compound	space group	system	theory	lattice strain perpendicular to the (110) planes [%]
TaCo2B2	I4/mmm	(110) biaxial strain, ε = -0.75%	r2SCAN	0.391
Zr3GeO8	I-42m	(110) biaxial strain, ε = +1%	r2SCAN	-0.783